{"formula": "ZrCoGa2", "sg": "I4mm", "xc": "DFT (r2SCAN)", "density of states at the Fermi energy [per eV per atom]": 0.47}
{"formula": "MgIrO4", "sg": "P2/c", "xc": "hybrid DFT (HSE06)", "largest atom-resolved magnetic moment [Bohr magnetons]": 1.00, "saturation magnetisation μ_0M_s [T]": 0.00, "magnetic energy difference ΔE = E_other − E_FM (lowest-energy other order) [meV per magnetic atom]": -69}
{"formula": "CaRu2Zn2C", "sg": "P4/mmm", "xc": "DFT (r2SCAN)", "density of states at the Fermi energy [per eV per atom]": 0.46}
{"formula": "Sr2In3PaSe6", "sg": "C2/m", "xc": "r²SCAN+rVV10", "electron effective mass m* [m0]": 27.00}
{"formula": "VOF3", "sg": "P21/c", "case": "S on F's site, site 4e at 0.15 0.64 0.05", "xc": "r²SCAN+rVV10 with HSE06 band edges", "ZPL energy for hole capture by the -1 charge state [eV]": 4.95, "relaxation energy for hole capture in charge state -1 [eV]": 1.06, "average vibrational quantum for hole capture by a center of charge -1 [meV]": 44, "crossing-point barrier for nonradiative multiphonon hole capture by the center in charge state -1 [eV]": 3.56, "photoluminescence peak energy for radiative recombination of a valence-band hole with the defect in charge state -1 [eV]": 3.89, "PL band width W(300 K) for hole capture by the -1 state [eV]": 0.61}
{"formula": "SrNiSeO6", "sg": "P312", "xc": "DFT (r2SCAN)", "lowest optical-branch frequency at the BZ center (negative for an imaginary mode) [cm⁻¹]": 126.7, "mean high-frequency relative permittivity": 5.026, "polarization-averaged long-wavelength refractive index": 2.242}
{"formula": "Ta2OTe4Br10", "sg": "P-1", "xc": "r²SCAN+rVV10", "hole eff. mass (10° from ab-plane normal) [m0]": 0.94, "effective hole mass along a direction tilted 8° from the normal to the b–c plane [m0]": 3.2, "effective mass of holes in the b direction [m0]": 11}
{"formula": "Mo2O4(P2O7)", "sg": "Pnma", "case": "substitutional antimony on the molybdenum site (Sb_Mo), 4c site (-0.0, 0.25, 0.22)", "xc": "r²SCAN with HSE06 band edges", "PL band width W(300 K) for hole capture by the -1 state [eV]": 0.73}
{"formula": "CoSbAsO6", "sg": "P-31c", "xc": "hybrid DFT (HSE06)", "optical dielectric constant": 3.85, "real part of the refractive index": 1.96, "refractive index anisotropy (Δn)": 0.156, "reflectance in the transparent region below the gap": 0.105, "optical polarizability [Å³ per formula unit]": 11.3}
{"formula": "GaSi3C3N", "sg": "Pm", "xc": "DFT (r2SCAN)", "effective mass of holes in the b direction [m0]": 0.42, "effective hole mass along a direction tilted 13° from the normal to the b–c plane [m0]": 1.5, "m* of holes at 13° from the c-axis [m0]": 2.0}
{"formula": "potassium hexafluorohafnate", "sg": "C2/c", "xc": "DFT (r2SCAN)", "absolute value of the nuclear quadrupole coupling constant of hafnium [MHz]": 1926, "Hf NQR frequency ν_NQR (highest line) [MHz]": 375}
{"formula": "HfGeS2", "sg": "R-3m", "case": "at the lattice parameters of HfSnS2", "xc": "DFT (PBEsol)", "lowest optical-branch frequency at the BZ center (negative for an imaginary mode) [cm⁻¹]": -35.00}
{"formula": "Na2Pb3S4", "sg": "C2/c", "xc": "hybrid DFT (HSE06)", "calculated electronic band gap [eV]": 2.0}
{"formula": "MnFe3", "sg": "Pm-3n", "case": "(111) surface plane", "xc": "DFT (r2SCAN)", "workfunction [eV]": 4.0}
{"formula": "θ-alumina", "case": "chlorine hopping between interstitial positions, singly positive", "xc": "hybrid DFT (HSE06)", "E_m along [0 1 0] [eV]": 0.21}
{"formula": "HfV3O8", "sg": "Immm", "xc": "hybrid DFT (HSE06)", "remark": "doubtful", "calculated electronic band gap [eV]": 1.9}